Calculated properties

Within hybrid DFT (HSE06), VZrTi2Ge2 [P-4m2] is found to have a unit cell volume of 100.4 Å³, a number of formula units Z of 1 and a volume per atom of 16.73 Å³.
Within PBE+D3, Rb5PI2 [P4/mmm] is found to have a unit cell volume of 430.1 Å³ and a number of atoms in the cell of 8.
Bi2GaIn [Fdd2] was studied in MACE-MPA-0 (machine-learned potential), where its unit cell volume equals 1140 Å³, its number of formula units Z equals 8 and its volume per atom equals 35.62 Å³.
Within rigid-ion Morse (force field), ZnSr3O4 [Cmmm] (remark: doubtful: it relaxed to a cell whose proportions differ from the given one's by over 8%) is found to have a unit cell volume of 243.6 Å³ and a number of atoms in the cell of 16.
Within hybrid DFT (HSE06), zinc-blende ScN [F-43m] is found to have a unit cell volume of 115.1 Å³, a number of formula units Z of 4 and a volume per atom of 14.38 Å³.
Within DFT (r2SCAN), Mg56TiSi7N48 [F222] is found to have a unit cell volume of 5107 Å³ and a number of formula units Z of 4.
hexagonal WO3 [P6/mmm] was studied in PET-MAD-S 1.6 (machine-learned potential), where its unit cell volume (12 atoms) equals 178.9 Å³ and its volume per atom equals 14.91 Å³.
Within SevenNet-0 (machine-learned potential), MnNbBaP2 [I-4m2] is found to have a unit cell volume (Z = 2) of 205.8 Å³ and a volume per atom of 20.58 Å³.